At the PW91 level, Co2MoAl [Fm-3m] shows a net moment per formula unit of 2.81 μB.
At the r2SCAN+rVV10 level, Ba2As [P-3m1, no. 164] shows a total spin moment per formula unit of 0.00 μB.
According to r2SCAN+rVV10, Tl2AgTaTe4 [I-42m, no. 121] has a net magnetic moment of 0.00 μB/formula unit.
According to r2SCAN meta-GGA, AgCdF3 [R3c, no. 161] has a magnetic moment per formula unit of 0.00 μB.
At the r2SCANh level, cubic SrSnO3 [Pm-3m] shows a total magnetic moment of 0.00 μB/formula unit.
At the TM level, Co4NiCu3 [R-3m, no. 166] (remark: another spin order may be lower) shows a magnetic moment per formula unit of 7.33 μB.
At the r2SCAN meta-GGA level, CsAsO3 [C2221, no. 20] shows a magnetic moment of 0.00 μB per formula unit.
At the r2SCAN meta-GGA level, NbRh [Pmma] shows a net magnetic moment of 0.00 μB per formula unit.
At the r2SCAN meta-GGA level, Y9Mg4Ir [P63/mmc, no. 194] shows a magnetic moment per formula unit of 1.11 μB.
According to r2SCAN meta-GGA, Na2RhH7 [Cmcm, no. 63] has a net magnetic moment of 0.00 μB per formula unit.
At the r2SCAN+U level, Rb3AcPu2O9 [C2] shows a total spin moment per formula unit of 0.00 μB.
At the r2SCAN+rVV10 level, CsAlTa4Te4 [Immm, no. 71] shows a magnetic moment of 0.00 μB/formula unit.